BaSrC3 (space group P2_1/m, monoclinic) by r2SCAN+rVV10 -> cell volume V (Z = 2) 186.5 Å³